formula & symmetry & system & method & remark & result \\
\hline
Mg2RuH6 & Fm-3m & - & DFT-LDA & - & theoretical smallest direct gap 2.995 eV \\
C12H8CdI2N4O & P2_1 & - & r2SCAN+rVV10 & - & bulk modulus 13 GPa \\
barium gallium aluminum sulfide BaGaAlS4 & P4/nbm & - & DFT (PBEsol) & - & lowest optical phonon at the zone centre (negative if imaginary) 39.29 cm⁻¹; mean electronic relative permittivity 4.941; mean lattice thermal conductivity at 300 K 3.818 W/(m K); lattice thermal conductivity across the c axis at 300 K 2.284 W/(m K); lattice thermal conductivity along the c axis at 300 K 6.885 W/(m K); mean lattice thermal conductivity at 300 K with a single isotope of each element 3.844 W/(m K) \\
tantalum boride TaB & Cmcm & - & HSE06 + spin-orbit coupling & - & undoped Seebeck coefficient (c, 300 K) -11 μV/K; undoped Seebeck coefficient (c, 600 K) -21 μV/K; undoped Seebeck coefficient (c, 900 K) -28 μV/K \\
non-crystalline Si3N4 & - & I substituting for N (IN) & hybrid DFT (HSE06) & this method missed its lab check in oxides; a learned potential made the glass; only 3 of 6 sites gave a value & standard deviation over sites of the vertical level above valence band (charge +2 to +1) 0.22 eV; standard deviation over sites of the vertical level above valence band (charge -1 to 0) 0.42 eV \\
magnesium zinc oxide Mg2Zn3O5 & Cm & on the lattice of Cd2Zn3O5 & DFT (r2SCAN) & without LO-TO splitting & top optical phonon 515 cm⁻¹ \\
lanthanum magnesium zinc germanide La2MgZn4Ge3 & P-4m2 & - & DFT (r2SCAN) & - & quadrupole coupling size (Mg) 11.6 MHz; highest NQR line (Mg) 3.48 MHz \\
intermetallic CaPt6Ga12 & R-3m & - & DFT (r2SCAN) & - & interband ε2 (0.5 eV) 56; interband ε2 (0.75 eV) 31; interband ε2 (1 eV) 30; interband ε2 (1.25 eV) 31; interband ε2 (1.5 eV) 35; interband ε2 (2 eV) 32 \\
La3Sb5O12 & I-43m & - & DFT (r2SCAN) & - & theoretical least direct gap with spin-orbit coupling 3.64 eV \\
zircon-type ZrSiO4 & - & - & the Bethe-Salpeter equation (on r2SCAN's bands) & - & binding energy of the lowest singlet exciton by the Bethe-Salpeter equation 1.083 eV; height of the lowest singlet exciton above the lowest triplet 119.1 meV; separation of the lowest singlet from the first that isn't dark 0.000 meV \\
cesium tungsten chloride CsWCl6 & C2/c & - & r2SCAN+U+rVV10 & - & rms displacement at 298 K (Cl, a) 0.164 Å; rms displacement at 298 K (Cl, b) 0.165 Å; rms displacement at 298 K (Cl, c) 0.165 Å \\
scandium silicide ScSi & Pnma & - & DFT (r2SCAN) & - & superconducting temperature at other mu star (0.10) 0.00 K; superconducting temperature at other mu star (0.16) 0.00 K \\